First-principles data

According to r2SCAN+rVV10 with HSE06 band edges, Cl on S's site in δ-GeS2 in I41/acd (site 16d at 0 0.25 0.01) has a spectral width of the emission at room temperature (h⁺ capture, initial q = 0) of 0.54 eV. At the r²SCAN level, GdNi2SiH in Cmcm shows a magnetization M of 0.00 Bohr magnetons per atom. At the PBEsol level, SnAuAgIn in I-4m2 shows a volume per atom of 20.3 Å³/atom. At the TASK level, Ac4Ag4O4SeS3 in I4mm shows an effective mass of electrons of 0.34 m₀. At the r2SCAN+U level, CaFeO(AsO4) in P2_12_12_1 shows a volume per atom of 12.6 Å³/atom. According to r2SCAN+rVV10, GaSnNO4 in Pmn2_1 has a crystal density of 4.92 g/cc, an E_compound − E_competing phases of 70 meV atom⁻¹ and a cohesive energy Ec of 4.81 eV atom⁻¹. According to r2SCAN-L, TaNi2Cu in I4/mmm (on the lattice of HfNi2Cu) has a magnetization M of 0.00 Bohr magnetons per atom. According to r²SCAN, Rb2CaF4 in I4/mmm has a formation energy per atom of -3.47 eV atom⁻¹. According to r²SCAN, ZnSiO3 ilmenite (T = 600 K) has a κ_lat of 6.2 W/(m K), a lattice thermal conductivity without isotope scattering of 6.2 W/(m K), a phonon thermal conductivity κph in grains of size 100 nm of 5.1 W/(m K), a lattice component of thermal diffusivity of 1.5 mm²/s, a volumetric heat capacity at constant volume of 4.10 MJ/(m³ K) and a heat-capacity-weighted anharmonic phonon linewidth as a percentage of frequency of 3.2. At the r2SCAN+rVV10 level, Ag2HgGeTe4 in I-4 shows a r2SCAN phonon thermal conductivity in the a direction at room temperature from Boltzmann transport theory of 0.45 W/(m K), a b-axis lattice thermal conductivity at room temperature from the Boltzmann transport equation with r2SCAN of 0.45 W/(m K), a c-axis κ_lat at room temperature from first-principles Boltzmann transport (r²SCAN) of 0.32 W/(m K), a cutoff MFP giving half of the total lattice thermal conductivity at room temperature by the BTE with the r2SCAN meta-GGA of 5.4 nm, an average lattice thermal conductivity κL at room temperature without isotope scattering (Boltzmann transport equation, r2SCAN) of 0.41 W/(m K) and a proportion of heat-carrying phonon scattering due to four-phonon interactions in an r2SCAN BTE calculation at room temperature of 32.0 %. According to PET-MAD-S 1.6 (machine-learned potential), WIr3O8 in R-3 has a lowest optical-branch frequency at the BZ center (negative for an imaginary mode) of 78.41 cm^-1. At the PBEsol level, BaSr3Hf4O12 in P4/mmm shows an elastic stiffness coefficient c33 of 369.2 GPa, an elastic stiffness coefficient c44 of 84.95 GPa, a Poisson's ratio νH in the Hill approximation of 0.249, a longitudinal wave velocity of the polycrystalline aggregate of 6.363 km/s, a vt (polycrystal) of 3.679 km/s and a θD from elastic constants of 506.1 K.